Computed values

We ran r²SCAN on UFe2Ge2 (I4/mmm) and found that its N(E_F) with SOC is 0.69 per eV per atom. We ran mBEEF on PbBr4 (C2/c, #15) (pressurized to 8 GPa) and found that its hole effective mass m_h* harmonically averaged over directions is 0.534 m_0. We ran r2SCAN+rVV10 on RbH(100) with a Ti5Si4(001) overlayer and found that its shortest film–substrate distance is 1.90 Å and its interfacial dipole is 2.62 eV. When CrSbO4 (Cmmm, #65) is calculated with r2SCAN+U, the calculated lowest direct bandgap is 1.71 eV and the calculated band gap in the presence of spin-orbit coupling is 1.63 eV. When N on S's site in La2SnS5 (Pbam) (site 4g at 0.19 0.07 0, in the growth that favours it most) is calculated with r2SCAN with HSE06 band edges, the formation energy with the Fermi level at midgap is 2.49 eV. When Mn6PtAl (Pm-3) is calculated with HSE, the density of states within about 0.2 eV of the Fermi energy is 0.393 states/eV per atom, the DOS spin polarization near E_F is -36.90 % and the largest on-site spin moment is 3.989 μ_B. We ran r2SCAN+U+rVV10 on MnPuCl5 (C2/c) and found that its effective DOS N_v (T = 300 K) is 1.2e+21 per cm³, its E(VB) − E(VB−1) in the spin channel of the valence-band maximum is 0.00 eV and its energy separation between the spin-up and spin-down valence-band maxima is 2.39 eV. When mobile holes (h⁺) in NH6InP2O6 (P6_3mc, #186) is calculated with HSE06 with spin–orbit coupling, the maximum S²σ/τ at 300 K is 8.2 ×10¹⁰ W/(m K² s), the maximum S²σ/τ at 600 K is 14 ×10¹⁰ W/(m K² s) and the maximum S²σ/τ at 900 K is 16 ×10¹⁰ W/(m K² s). When Sn2Ir2Mg (P4/nmm, #129) is calculated with HSE, the ΔE relative to P-3m1 is 203.7 meV per atom. When MgP4O8 (P-1, #2) is calculated with r2SCAN+D3(BJ)-ATM (remark: doubtful), the hole effective mass m_h* harmonically averaged over directions is 1.846 m_0. We ran OFR2 on ZnCoHf (Cmcm, #63) and found that its V/N is 14.5 Å^3/atom. We ran HSE on the GaCo4Sc5 (110) surface (P4/mmm, #123) (8.8 Å slab) (remark: doubtful: it includes the strain energy of another functional's geometry) and found that its γ_surf is 1.65 J m-2. When the (110) surface of HgGeSe (Pmn21) (16.6 Å film) is calculated with DFT-LDA (remark: doubtful), the work function φ is 4.80 eV. When conduction electrons in ScBi3Se6 (P2_1/m, #11) is calculated with HSE06 with spin–orbit coupling, the thermoelectric power at 600 K and a carrier density of 1e+18 cm⁻³ is -500 μV/K, the thermoelectric power at 600 K and a carrier density of 1e+19 cm⁻³ is -357 μV/K, the thermoelectric power at 600 K and a carrier density of 1e+20 cm⁻³ is -168 μV/K and the thermoelectric power at 600 K and a carrier density of 1e+21 cm⁻³ is -8 μV/K. When Zr2GeN4 (Pnma) is calculated with the learned potential PET-MAD, at its own relaxed structure and not DFT's, the volume after relaxation with a machine learning potential is 11.40 Å^3/atom, the MLIP formation energy (MLIP-relaxed structures) is -1.169 eV atom⁻¹ and the MLIP energy above competing phases (MLIP-relaxed structures) is 99 meV per atom. We ran BLYP on Tl2PdCl6 (Fm-3m, #225) and found that its m_e* is 0.81 m_0. We ran HSE on ordered Cd0.6Zn0.4Se0.8S0.2 (Imm2, #44) and found that its calculated band gap E_g is 1.89 eV. When the Li_Cd defect in ordered CdTe0.5Se0.5 (I-42d, #122) is calculated with HSE, the trap level E_t − E_v (0/−1) is 0.05 eV and the trap depth E_c − E_t (0/−1) is 1.42 eV. We ran r²SCAN on Pt6B (Fddd, #70) and found that its unscreened Drude plasma energy is 5.64 eV, its lowest of the three principal unscreened plasma energies is 5.26 eV, its LSPR quality factor −ε′/ε″ (λ = 633 nm) is 0.71, its solar absorptance at zero transmittance is 28 %, its luminous transmittance of a 10 nm thick film is 26 % and its bandwidth of hyperbolic dispersion is 0.00 eV. We ran N12 on LuIrAl (P-62m) and found that its ΔH_f is -0.92 eV atom⁻¹. We ran r²SCAN on Ru4O9 (C2/c) and found that its bulk elastic modulus is 203 GPa. We ran r²SCAN on Pd2TiSr (P4/mmm, #123) and found that its magnitude of e²qQ/h at the Ti site is 13.7 MHz, its highest pure quadrupole resonance frequency of titanium is 2.93 MHz, its EFG V_zz (Pd) is -6.40 ×10²¹ V/m², its asymmetry parameter η of the Pd EFG tensor is 0.00, its magnitude of e²qQ/h at the Pd site is 102 MHz and its highest pure quadrupole resonance frequency of palladium is 30.6 MHz. We ran r²SCAN on Zn3BeS4 (P-43m) (at 300 K) and found that its 50% quantile of the κ_L-weighted phonon frequency distribution is 56 cm⁻¹ and its 90% quantile of the κ_L-weighted phonon frequency distribution is 112 cm⁻¹. When LuNaAs2O7 (C2, #5) is calculated with r²SCAN, the calculated band gap E_g is 4.39 eV.